{"compound": "Ag2ZnSiSe4", "space_group": "I-4", "method": "r²SCAN", "highest phonon frequency [cm-1]": 416, "highest longitudinal phonon frequency at gamma [cm-1]": 413, "mean phonon frequency [cm-1]": 156, "Debye temperature of the mean phonon frequency [K]": 299, "widest phonon gap [cm-1]": 156, "zero point energy [meV/atom]": 29.0}